{"compound": "CaZn2Ge2", "space_group": "P4/nmm, No. 129", "method": "DFT (r2SCAN)", "ΔE_hull [meV/atom]": 17, "atomisation energy per atom [eV/atom]": 2.93, "N(EF) [per eV per atom]": 0.20, "unenhanced Sommerfeld coefficient γ [mJ/(mol K²)]": 2.40, "density [g/cm3]": 5.49}
{"compound": "ScZr", "space_group": "C2/m, No. 12", "method": "DFT (r2SCAN)", "ΔE_hull [meV/atom]": 14, "atomisation energy per atom [eV/atom]": 4.86, "N(EF) [per eV per atom]": 1.20, "unenhanced Sommerfeld coefficient γ [mJ/(mol K²)]": 5.64, "density [g/cm3]": 4.74}
{"compound": "SrAg4Si2", "space_group": "Cmmm", "method": "DFT (r2SCAN)", "ΔE_hull [meV/atom]": 34, "atomisation energy per atom [eV/atom]": 3.42, "N(EF) [per eV per atom]": 0.34, "unenhanced Sommerfeld coefficient γ [mJ/(mol K²)]": 5.60, "density [g/cm3]": 7.04}
{"compound": "Pd5Sb2", "space_group": "C2/m, No. 12", "method": "DFT (r2SCAN)", "ΔE_hull [meV/atom]": 16, "atomisation energy per atom [eV/atom]": 4.09, "N(EF) [per eV per atom]": 0.42, "unenhanced Sommerfeld coefficient γ [mJ/(mol K²)]": 7.00, "density [g/cm3]": 10.83, "DFT+SOC formation energy [eV/atom]": -0.424, "observed": "Pd5Sb2 (stibiopalladinite, P63cm): density 10.8 g/cm³ (calculated from X-ray cell)"}
{"compound": "SrLaNi10", "space_group": "Pmmm, No. 47", "method": "DFT (r2SCAN)", "ΔE_hull [meV/atom]": 20, "atomisation energy per atom [eV/atom]": 4.46, "N(EF) [per eV per atom]": 0.72, "unenhanced Sommerfeld coefficient γ [mJ/(mol K²)]": 20.4, "density [g/cm3]": 8.01}
{"compound": "Nb4RhIr3", "space_group": "Pmmm, No. 47", "method": "DFT (r2SCAN)", "ΔE_hull [meV/atom]": 16, "atomisation energy per atom [eV/atom]": 7.12, "N(EF) [per eV per atom]": 0.75, "unenhanced Sommerfeld coefficient γ [mJ/(mol K²)]": 14.24, "density [g/cm3]": 13.82, "DFT+SOC formation energy [eV/atom]": -0.555}
{"compound": "La2Sc3Ga4", "space_group": "P2_1/c, No. 14", "method": "DFT (r2SCAN)", "ΔE_hull [meV/atom]": 0.0, "atomisation energy per atom [eV/atom]": 4.14, "N(EF) [per eV per atom]": 0.60, "unenhanced Sommerfeld coefficient γ [mJ/(mol K²)]": 12.69, "density [g/cm3]": 5.37}
{"compound": "BaGaN", "space_group": "Cm, No. 8", "method": "DFT (r2SCAN)", "ΔE_hull [meV/atom]": 120, "atomisation energy per atom [eV/atom]": 3.79, "N(EF) [per eV per atom]": 0.34, "unenhanced Sommerfeld coefficient γ [mJ/(mol K²)]": 2.40, "density [g/cm3]": 5.10}